{"compound": "CsCaLaCl6", "space_group": "#149", "method": "PET-MAD-S 1.6 (machine-learned potential)", "B0 [GPa]": 12}
{"compound": "CuMg22InMo8N32", "space_group": "Cm", "method": "r²SCANh", "formation enthalpy [eV/atom]": -0.9}
{"compound": "MgPt", "space_group": "#123", "method": "r2SCAN meta-GGA", "real part of the dielectric function at 633 nm": -9.6, "imaginary part of the dielectric constant at a wavelength of 633 nm": 18}
{"compound": "KScS2", "space_group": "#166", "method": "r2SCAN meta-GGA", "softest optical mode frequency at q = 0 (negative if unstable) [cm^-1]": 118.5, "average high-frequency dielectric constant": 5.111, "directionally averaged long-wavelength refractive index": 2.261, "signed birefringence (nε − nω)": -0.367}